{"formula": "zinc-blende GaAs", "sg": "F-43m", "xc": "PET-OMAD-S (machine-learned potential)", "unit cell volume [Å³]": 181.7, "number of atoms in the cell": 8, "volume per atom [Å³]": 22.72}
{"formula": "SnInPd2", "sg": "Fm-3m", "xc": "r²SCAN", "cell volume V [Å³]": 285.9, "number of atoms in the cell": 16}
{"formula": "GaScO3", "sg": "P6_3/mmc", "xc": "HSE06", "volume of the unit cell [Å³]": 109.8, "number of formula units Z": 2}
{"formula": "In2Cu3Ti", "sg": "P4/mmm", "xc": "MACE-MPA-0 (machine-learned potential)", "conventional cell volume [Å³]": 97.85, "number of atoms in the cell": 6}
{"formula": "BeCd3Te4", "sg": "P-43m", "xc": "r²SCAN", "unit cell volume (8 atoms) [Å³]": 253.5}
{"formula": "TeAsI", "sg": "P2_1/m", "xc": "r²SCAN+D3(BJ)", "unit cell volume [Å³]": 197.4, "number of formula units Z": 2, "volume per atom [Å³]": 32.90}
{"formula": "Cu2Ni9Fe", "sg": "P4/mmm", "xc": "EAM (force field)", "cell volume [Å³]": 133.4, "number of formula units Z": 1}
{"formula": "Au2Ti", "sg": "I4/mmm", "xc": "SevenNet-l3i5 (machine-learned potential)", "unit cell volume [Å³]": 103.8, "number of formula units Z": 2, "volume per atom [Å³]": 17.30}
{"formula": "LiSrBi", "sg": "F-43m", "xc": "r²SCAN+rVV10", "volume of the unit cell [Å³]": 420.8, "number of formula units Z": 4}
{"formula": "AlSbO4 (aluminum antimonate)", "sg": "I4_1md", "xc": "HSE06", "volume of the conventional unit cell (Z = 4) [Å³]": 243.8}
{"formula": "ordered Mg0.4Cd0.6Te", "sg": "I-4m2", "xc": "HSE06", "cell volume V (20 atoms) [Å³]": 693.8}
{"formula": "MoO2Cl2 (molybdenum dichloride dioxide)", "sg": "P4/mbm", "xc": "GGA-PBE", "unit cell volume [Å³]": 531.6, "number of atoms in the cell": 20}
{"formula": "GaIn4Sb2As3", "sg": "R3m", "xc": "vdW-DF-C09", "unit cell volume (hexagonal axes) [Å³]": 911.8, "number of atoms in the cell": 30, "volume per atom [Å³]": 30.39}
{"formula": "InPdLa", "sg": "P-62m", "xc": "r²SCAN", "cell volume (9 atoms) [Å³]": 217.9}
{"formula": "ZnMgSrN2", "sg": "I4mm", "xc": "SevenNet-l3i5 (machine-learned potential)", "volume of the unit cell (Z = 2) [Å³]": 164.1, "volume per atom [Å³]": 16.41}
{"formula": "BiSb3Se2Te4", "sg": "Pm", "xc": "rVV10", "unit cell volume [Å³]": 326.8, "number of formula units Z": 1, "volume per atom [Å³]": 32.68}
{"formula": "antiperovskite InLa3O", "xc": "r²SCAN+rVV10", "cell volume (5 atoms) [Å³]": 129.7}
{"formula": "ThBa2Te4", "sg": "Cmmm", "xc": "r²SCAN+rVV10", "volume of the conventional unit cell [Å³]": 652.5, "number of atoms in the cell": 14}
{"formula": "ordered Ga0.25Al0.75N", "sg": "Pm", "xc": "GGA-PBEsol", "volume of the conventional unit cell (8 atoms) [Å³]": 85.54}
{"formula": "MoW5Ta", "sg": "Fmm2", "xc": "r²SCAN", "volume of the conventional unit cell [Å³]": 451.1, "number of formula units Z": 4}
{"formula": "AlGaSc2N4", "sg": "I-4", "xc": "PET-OMat-S (machine-learned potential)", "cell volume V [Å³]": 205.5, "number of atoms in the cell": 16, "volume per atom [Å³]": 12.84}
{"formula": "HgRbNO3Cl2", "sg": "P6_3/mmc", "xc": "SevenNet-l3i5 (machine-learned potential)", "volume of the unit cell (16 atoms) [Å³]": 351.7}
{"formula": "Cu3As", "sg": "P6322", "xc": "MACE-MPA-0 (machine-learned potential)", "unit-cell volume (Z = 2) [Å³]": 122.7}
{"formula": "GaInMn2La6S14", "sg": "P3", "xc": "MACE-MPA-0 (machine-learned potential)", "remark": "not the ground state", "volume of the conventional unit cell (24 atoms) [Å³]": 569.5}